* cubic WTi (Fd-3m, No. 227): MS-B86bl (remark: doubtful) Fermi-surface average of vF 4.093 10⁵ m/s
* rhombohedral NaBiTe2 (R-3m, No. 166): hybrid DFT (HSE06) calculated minimum direct band gap 1.85 eV, calculated band gap in the presence of spin-orbit coupling 0.76 eV, calculated smallest direct gap including spin–orbit coupling (SOC) 0.85 eV